| Crystal | Space group | Theory | Result |
|---|---|---|---|
| Zn<sub>2</sub>Ga<sub>3</sub>AlO<sub>8</sub> | R-3m | PBEsol | cell volume (hexagonal axes) 427.3 Å³; number of atoms in the cell 42 |
| K<sub>2</sub>PtAs<sub>2</sub> | Pnma | r2SCAN | cell volume (Z = 4) 637.8 Å³ |